Calculated properties

We ran optB86b-vdW on Ca$_{2}$BiSb$_{2}$ in Immm and found that its unit cell volume (10 atoms) is 300.1 Å³ and its volume per atom is 30.01 Å³.

We ran r2SCAN+rVV10 on K$_{2}$TlGaTe$_{4}$ in I-42m and found that its cell volume is 528.6 Å³ and its number of formula units Z is 2.

When cuprite red copper oxide is calculated with PET-OMAD-S (machine-learned potential), the unit cell volume is 75.39 Å³ and the number of atoms in the cell is 6.

When Hf$_{4}$N$_{3}$ in R3m is calculated with r2SCAN, the cell volume (hexagonal axes, 21 atoms) is 278.0 Å³.

When Ti$_{2}$CN in C2/m is calculated with PET-OMat-S (machine-learned potential), the volume of the conventional unit cell is 237.6 Å³ and the number of formula units Z is 6.

When Na$_{2}$CoGaO$_{4}$ in P-3m1 is calculated with PBE, the volume of the conventional unit cell (8 atoms) is 81.86 Å³.

We ran PBEsol on Ti$_{2}$HfCN$_{2}$ in I4/mmm and found that its cell volume V (Z = 2) is 124.4 Å³.

When Ba$_{2}$CaO$_{2}$F$_{2}$ in I4/mmm is calculated with r2SCAN, the unit cell volume (Z = 2) is 266.3 Å³ and the volume per atom is 19.02 Å³.

We ran r2SCAN on KTlBeF$_{6}$ in P2$_{1}$/m and found that its cell volume V is 229.9 Å³, its number of atoms in the cell is 18 and its volume per atom is 12.77 Å³.

When Bi2MnTiO6 in P21 is calculated with r2SCAN+U, the cell volume V (Z = 2) is 267.6 Å³.

When Li$_{2}$VNbO$_{6}$ in P4/m is calculated with SevenNet-l3i5 (machine-learned potential), the cell volume is 108.9 Å³ and the number of formula units Z is 1.

We ran r2SCAN+rVV10 on Pd$_{4}$Hg$_{5}$Te in P-4m2 and found that its unit cell volume (Z = 1) is 202.2 Å³.

When ordered LaZn$_{0.5}$Hg$_{2.5}$Si in Amm2 is calculated with HSE06, the unit cell volume is 454.1 Å³ and the number of atoms in the cell is 20.

We ran r2SCAN+rVV10 on β-disilver telluride and found that its unit cell volume (Z = 4) is 269.9 Å³.

We ran revPBE on AlB2-type vanadium diboride and found that its cell volume is 23.82 Å³, its number of atoms in the cell is 3 and its volume per atom is 7.940 Å³.

We ran PBE0 on KSbF6 in R-3 and found that its cell volume (hexagonal axes) is 392.6 Å³ and its number of atoms in the cell is 24.

We ran SevenNet-l3i5 (machine-learned potential) on Sr$_{2}$ZrBiO$_{6}$ in P2$_{1}$/c and found that its cell volume V is 303.1 Å³ and its number of formula units Z is 2.

We ran r2SCAN+rVV10 on Na$_{2}$ZnCl$_{2}$F$_{2}$ in I4/mmm and found that its unit cell volume (Z = 2) is 230.6 Å³.

When LaIrSi2 in Cmcm is calculated with PBE, the unit cell volume is 313.4 Å³, the number of formula units Z is 4 and the volume per atom is 19.59 Å³.

We ran r2SCAN on ordered Ba$_{0.5}$Sr$_{0.5}$PbO$_{3}$ in Imm2 and found that its cell volume is 308.0 Å³ and its number of atoms in the cell is 20.

When AgCu$_{2}$In in Pm is calculated with SevenNet-l3i5 (machine-learned potential), the conventional cell volume (8 atoms) is 127.6 Å³.

When ZrMnFeP$_{2}$ in F222 is calculated with r2SCAN, the unit cell volume is 257.4 Å³, the number of formula units Z is 4 and the volume per atom is 12.87 Å³.

When ScAlCl6 in R3 is calculated with rev-vdW-DF2, the volume of the conventional unit cell (hexagonal axes) is 569.7 Å³, the number of atoms in the cell is 24 and the volume per atom is 23.74 Å³.

We ran r2SCAN+U+rVV10 on Co(H$_{2}$SeO$_{3}$)$_{2}$Cl$_{2}$·2H$_{2}$O in P2$_{1}$/c and found that its cell volume V is 463.7 Å³ and its number of atoms in the cell is 42.

We ran GFN1-xTB (tight binding) on TiSi$_{4}$C$_{5}$ in I-4 and found that its unit cell volume is 226.7 Å³ and its number of atoms in the cell is 20.

We ran PET-OMat-S (machine-learned potential) on Ti2Cr2N3 in Fmmm and found that its unit cell volume (28 atoms) is 280.3 Å³.

We ran PET-OMat-S (machine-learned potential) on Cu$_{2}$Cd$_{2}$N in P4/mmm and found that its conventional cell volume (Z = 1) is 81.41 Å³.

When Sn$_{2}$SSe in R-3m is calculated with SevenNet-0 (machine-learned potential), the conventional cell volume (hexagonal axes) is 633.3 Å³, the number of formula units Z is 6 and the volume per atom is 26.39 Å³.

When Si$_{2}$Se$_{3}$ in P-1 is calculated with r2SCAN+rVV10, the unit cell volume (Z = 8) is 1149 Å³.

We ran rev-vdW-DF2 on TiMoSe$_{4}$ in P2/m and found that its unit cell volume (6 atoms) is 124.0 Å³.

We ran r2SCAN+rVV10 on As$_{4}$Te$_{3}$ in R-3m and found that its unit cell volume (hexagonal axes) is 539.9 Å³ and its number of atoms in the cell is 21.

We ran MACE-MPA-0 (machine-learned potential) on sc arsenic and found that its volume of the unit cell (1 atom) is 20.23 Å³.